Computed values

With r2SCAN+U, we obtain for Y2VO5 (space group C2/c) an E_above_hull of 68 meV per atom and a ρ of 4.57 g cm⁻³.
With r2SCAN meta-GGA, we obtain for La6Cu5Ga (space group Cmmm) an interband contribution to ε2 at 3 eV of 8.8 and an interband contribution to ε2 at 5 eV of 7.8.
Calculations on ScWMo2 (space group Imm2) with r2SCAN meta-GGA yield an interband contribution to ε2 at 0.5 eV of 74, an interband contribution to ε2 at 0.75 eV of 50, an interband contribution to ε2 at 1 eV of 45, an interband contribution to ε2 at 1.25 eV of 38, an interband contribution to ε2 at 1.5 eV of 37 and an interband contribution to ε2 at 2 eV of 30.
Calculations on Ni(111) on KCl(110) (rock salt structure) with r2SCAN+rVV10 yield an equilibrium interfacial distance d0 of 2.52 Å.
Calculations on a native Ag interstitial (Ag_{i}) in orthorhombic silver indium sulfide with r2SCAN with HSE06 band edges yield an ε(+/0) − Ev of 1.58 eV and a donor ionization energy (+/0) of 0.02 eV.
Calculations on NaGeTaO5 (space group C2/c) with r2SCAN meta-GGA yield an E_above_hull of 0.0 meV per atom, an atomisation energy per atom of 5.89 eV per atom, a ρ of 5.77 g cm⁻³ and a formation energy with SOC of -2.501 eV per atom.
Calculations on Ta2CoAl4 (space group Cm) with r2SCAN meta-GGA yield an electronic DOS in a window of about ±0.2 eV centered on the Fermi energy of 0.379 states/eV per atom, a spin polarization around the Fermi energy of -5.63 % and a maximum site-projected spin moment of 1.462 μB.
With r2SCAN+rVV10, we obtain for Rb3Tl2Br5 (space group C2/m) an E_above_hull of 18 meV per atom, an atomisation energy per atom of 3.02 eV per atom, a ρ of 4.61 g cm⁻³ and a formation energy with SOC of -1.519 eV per atom.
Calculations on CsGe (space group I41/acd) with r2SCAN meta-GGA yield a bulk modulus B of 15 GPa.
Calculations on a neutral S-site vacancy (V_{S}) in tavorite-type HFeSO5 (cell size N_atoms = 32) with r2SCAN meta-GGA (remark: not the ground state) yield a net spin magnetic moment per cell of 18 μB and a maximum site-projected spin moment of 3.991 μB.
Calculations on MnSn2S4 (space group Cmmm) with r2SCAN meta-GGA yield a minimum Mn–S interatomic distance of 2.56 Å and a minimum Sn–S interatomic distance of 2.64 Å.
Calculations on Co incorporated on the Bi sublattice (Co_{Bi}) in Ag3BiO3 (space group I41) (Wyckoff position 8b at (0.1, 0.78, 0.63)) with r2SCAN with HSE06 band edges (remark: further charges may be stable) yield a number of unpaired electrons in the 0 charge state of 4, a number of unpaired electrons in the -1 charge state of 3 and a number of unpaired electrons in the -3 charge state of 3.
With r2SCAN meta-GGA, we obtain for YMn2Al2C (space group P4/mmm) a spectral extent of optical hyperbolicity of 0.00 eV and an average interband dielectric loss factor ε″ over the 800–2500 nm band of 31.
With HSE06 hybrid DFT, we obtain for Li3Mn2ZrSe6 (space group C2/m) a calculated band gap in one spin channel of 1.91 eV.
With HSE06 hybrid DFT, we obtain for Cu interstitial migration in rutile tin dioxide (q=+1) (remark: In this method r2SCAN's two structures are level within 0.03 eV, so they probably aren't its own minimum and saddle, and its own barrier may be higher; this method missed its lab check) an energy barrier to migration along [0 0 1] of 0.00 eV.
Calculations on lead sesquioxide (Pb2O3) (space group Pnma) with r2SCAN shifted to the HSE06 gap yield a static index of refraction (electronic only) of 2.75, a clamped-ion dielectric permittivity ε(∞) of 7.59, a n(589 nm) of 2.85, a long-wavelength birefringence of 0.045, a birefringence Δn at 589 nm of 0.837 and an absorption threshold for vertical transitions at α = 1 μm⁻¹ of 1.32 eV.
Calculations on Li3HfV2S6 (space group C2/m) with r2SCAN meta-GGA yield a cohesion energy calculated with SO coupling of 4.69 eV per atom.
Calculations on RbNb3Se3 (space group P21/m) (wavelength: 633, thickness: 10) with r2SCAN, from the optical spectrum yield an ωp,intra of 2.00 eV.
Calculations on hexagonal Mn3Ga with r2SCAN meta-GGA yield a ratio of absorption cross-section to particle volume for a small sphere suspended in water at wavelengths of 400 to 700 nm of 15 μm²/μm³ and a ratio of absorption cross-section to particle volume for a small sphere suspended in water at wavelengths of 700 to 1350 nm of 6.0 μm²/μm³.
Calculations on the ScRe3Al8 (10-11) surface (space group P6/mmm) with r2SCAN meta-GGA yield a WF of 3.74 eV.
With DD-RSH-CAM, we obtain for RbBrI6 (space group C2/m) (at the lattice parameters of CsBrI6) a calculated band-gap energy of 2.08 eV.
Calculations on an O-site vacancy (V_{O}) in tetrabasic lead sulfate (Pb5O4(SO4)) (Wyck. 4e, frac. coords [0.14, 0.67, 0.21]) with HSE06 hybrid DFT (remark: further charges may be stable) yield an ε(2+/0) − Ev of 2.21 eV and an Ec − ε(2+/0) of 1.24 eV.
With r2SCAN+rVV10, we obtain for Imm2 Cu2SnTe3(010) on Pm-3m MgPd(110) an ideal work of separation of 1.20 J/m², a minimum distance across the interface d_min of 2.62 Å and a Φ(Cu2SnTe3) − Φ(MgPd) of 0.475 eV.
With r2SCAN meta-GGA, we obtain for Ca2CuSn6 (space group Amm2) a second-order elastic constant C11 of 84.3 GPa, a second-order elastic constant C12 of 31.8 GPa, a second-order elastic constant C13 of 22.5 GPa, a second-order elastic constant C22 of 98.9 GPa, a second-order elastic constant C23 of 28.2 GPa and a second-order elastic constant C33 of 85.9 GPa.
Calculations on Ti4V2Zn3C3 (space group C2/c) with r2SCAN meta-GGA yield a N_3d(EF) of Ti in states/(eV·Ti atom) of 0.73, a N_3d(EF) of V in states/(eV·V atom) of 0.79, a N_3d(EF) of Zn in states/(eV·Zn atom) of 0.016 and a N_2p(EF) of C in states/(eV·C atom) of 0.056.
With r2SCAN with HSE06 band edges, we obtain for a Ga-site vacancy (V_{Ga}) in SrLaGa3O7 (space group Cmm2) (site 4e, (x, y, z) = (0, 0.36, 0.54), μ limit with the lowest defect E_form) a defect formation energy at mid-gap of 3.78 eV.
Calculations on Sc2GeS (space group I41/amd) (temperature: 300) with r2SCAN meta-GGA yield a 4ph scattering rate Γ_4ph normalised by the total rate for heat-carrying modes at room temperature (BTE with r2SCAN force constants) of 10.2 % and a cutoff MFP giving half of the total lattice thermal conductivity at room temperature by the BTE with the r2SCAN meta-GGA of 41.6 nm.
Calculations on p-type carriers in defect chalcopyrite cadmium thioaluminate (space group I-4) with r2SCAN + SOC yield a S (900 K, doping 1e+18 cm⁻³) of 859 μV/K, a S (900 K, doping 1e+19 cm⁻³) of 661 μV/K, a S (900 K, doping 1e+20 cm⁻³) of 462 μV/K and a S (900 K, doping 1e+21 cm⁻³) of 264 μV/K.
Calculations on orthorhombic perovskite yttrium scandate with r2SCAN meta-GGA (remark: without LO-TO splitting) yield a highest-frequency Γ mode without LO–TO splitting of 667 cm^-1.
With SOGGA, we obtain for SrLaAu2P2 (space group P-3m1) a volume per atom of 21.8 A^3/atom.
Calculations on Sr3Pd2Ag (space group Pnma) with r2SCAN meta-GGA yield a DOS(EF) of 0.52 per eV per atom.
Calculations on Fe2VAl (space group P4/mmm) with r2SCAN meta-GGA yield a ratio of absorption cross-section to particle volume for a small sphere suspended in water at wavelengths of 400 to 700 nm of 6.8 μm²/μm³ and a ratio of absorption cross-section to particle volume for a small sphere suspended in water at wavelengths of 700 to 1350 nm of 1.7 μm²/μm³.